Simulation summary

| Formula | Symmetry | Case | Theory | Remark | Result |
|---|---|---|---|---|---|
| tetragonal LaAg2Al2 | No. 139 | under biaxial strain of +1.5% in the (110) plane | PET-MAD-S 1.6 (machine-learned potential) | doubtful: it relaxed to a cell whose proportions differ from the given one's by over 8%; without LO-TO splitting | top zone-centre optical mode 323 cm⁻¹ |
| hexagonal Hf3Zr3NiSn2 | No. 189 | - | DFT-r2SCAN | - | distance between the nearest hafnium and nickel atoms 2.59 Å; distance between the nearest zirconium and tin atoms 2.99 Å |
| PrPd2As2 | I4/mmm | - | DFT-r2SCAN | - | bulk modulus B_0 115 GPa |
| orthorhombic copper aluminum ditelluride (CuAlTe2) | No. 26 | - | r²SCAN+rVV10 | - | heat of formation -0.39 eV per atom |
| trigonal Ti9Hg3CN2 | No. 164 | - | DFT-HSE06 | - | DOS within ~0.4 eV of E_F 0.565 states/eV per atom |
| tetragonal BaPd4P2 | No. 136 | - | DFT-r2SCAN | - | bulk resistivity times mean free path along the axis where the product is largest 17.4 ×10⁻¹⁶ Ω m² |
| 4H-silicon carbide | - | vanadium incorporated on the silicon sublattice complexed with a carbon-on-silicon antisite | DFT-HSE06 | - | association energy for E_F at the VBM (energy released on pairing) 0.06 eV; association energy for E_F at midgap (energy released on pairing) 0.21 eV; association energy for E_F at the CBM (energy released on pairing) 0.13 eV; association energy for neutral pair from neutral constituents (energy released on pairing) 0.21 eV |
| hexagonal NbPdS2 | No. 194 | - | DFT-r2SCAN | - | absorptive part ε_2 of the interband dielectric function averaged from 800 to 2500 nm 14 |